Ti2Tc3 (I4/mmm); r2SCAN, from the Fermi surface; ⟨ħω_p⟩: 5.05 eV
MgPd2CuH (#123); r²SCAN; optical absorption per unit volume of a small spherical particle in water between 400 and 700 nm: 19 μm²/μm³; optical absorption per unit volume of a small spherical particle in water between 700 and 1350 nm: 3.3 μm²/μm³
CaSb2F8 (#12), (110) facet, terminated by F over F and Sb, from the bulk band edges; r2SCAN+rVV10; VBM depth below vacuum: 7.26 eV
SnSiS3 (#14), (010) facet, terminated by S over Sn, from the bulk band edges; HSE; VBM depth below vacuum: 6.09 eV
Hg4ZnS2Te3 (#160); PET-MAD-S 1.6 (machine-learned potential); ΔHf: -0.26 eV/atom
BeGeAs2 (#122); r2SCAN with HSE06 band edges; p-type doping limit above the VBM: -0.46 eV; n-type doping limit (E_CBM − EF): 0.12 eV
Y2NiPt3Ge4 (#115); r²SCAN; ωp: 4.71 eV; RMS Fermi velocity: 5.00 ×10⁵ m/s; ρλ: 11.9 ×10⁻¹⁶ Ω m²; ωp,min: 4.09 eV; highest plasma frequency ωp in any direction: 4.99 eV; ρ × λ (best axis): 10.5 ×10⁻¹⁶ Ω m²
NiAl(110) on SiO2(001) (α-cristobalite structure); r2SCAN+rVV10; interlayer distance at the interface: 1.57 Å
Y3Mg3AgGa2 (#189); r²SCAN; optical reflectivity R at 450 nm: 55 %; optical reflectivity R at 550 nm: 62 %; optical reflectivity R at 633 nm: 57 %; optical reflectivity R at 650 nm: 57 %
RbAu (#225); HSE; calculated smallest direct gap: 2.56 eV
CsLiN2H4S2O6 (P-1), holes; HSE06+SOC (remark: The holes are so heavy that they may hop rather than move in bands, which the calculation assumes); Seebeck coefficient α for a doping density of 1e+18/cm³ at 600 K: 770 uV/K; Seebeck coefficient α for a doping density of 1e+19/cm³ at 600 K: 572 uV/K; Seebeck coefficient α for a doping density of 1e+20/cm³ at 600 K: 373 uV/K; Seebeck coefficient α for a doping density of 1e+21/cm³ at 600 K: 175 uV/K
ZnBr2 (#142), oxygen substituting for bromine (O_Br), 16d: 0, 0.25, 0.0; DD-RSH-CAM; Ec − ε(+2/+1): 5.83 eV; ε(0/-1) − Ev: 3.55 eV; Ec − ε(0/-1): 2.60 eV